Simulation summary

* La₃Tl₂Sn₅ in Cmmm, no. 65: DFT-r2SCAN V_zz(Tl) 20.7 ×10²¹ V/m², quadrupole asymmetry parameter for thallium 0.41
* La₂Pt₆Ge in C2/m, no. 12: DFT-r2SCAN V_zz(Ge) -6.34 ×10²¹ V/m², quadrupole asymmetry parameter for germanium 0.15